Calculated properties

Q: What does DFT-r2SCAN give for Ge2La4Sn5 (space group P2/m, monoclinic)?
A: The V/N is 29 Å³ per atom.